First-principles data

In3GaN4 in Cm
functional: r²SCAN
remark: signs depend on the cell's orientation
piezoelectric strain coefficient d$_{31}$: 3.8 pC/N
piezoelectric strain coefficient d$_{32}$: 0.6 pC/N
piezoelectric strain coefficient d$_{33}$: -4.2 pC/N
piezoelectric strain coefficient d$_{35}$: 1.6 pC/N

Fe$_{2}$SeS$_{3}$ in Pm
functional: r²SCAN
remark: signs depend on the cell's orientation
piezoelectric strain coefficient d$_{31}$: 0.1 pC/N
piezoelectric strain coefficient d$_{32}$: 0.0 pC/N
piezoelectric strain coefficient d$_{33}$: -0.5 pC/N
piezoelectric strain coefficient d$_{35}$: 0.4 pC/N

MgCdSn$_{2}$P$_{4}$ (magnesium cadmium tin phosphide) in I-4
functional: r2SCAN+rVV10 and r2SCAN
remark: signs depend on the cell's orientation
piezoelectric strain coefficient d$_{14}$: 3.1 pC/N
piezoelectric strain coefficient d$_{15}$: 0.5 pC/N
piezoelectric strain coefficient d$_{31}$: 0.7 pC/N
piezoelectric strain coefficient d$_{36}$: 2.7 pC/N

KBPO$_{4}$F in Cc
functional: r²SCAN
remark: signs depend on the cell's orientation
piezoelectric strain coefficient d$_{31}$: -0.6 pC/N
piezoelectric strain coefficient d$_{32}$: 0.4 pC/N
piezoelectric strain coefficient d$_{33}$: -3.0 pC/N
piezoelectric strain coefficient d$_{35}$: -1.4 pC/N